## Au2Ca in Imma
r²SCAN results
L* (CIELAB colour): 79
a*: -7
CIELAB b*: 1
CIE 1976 a,b chroma: 7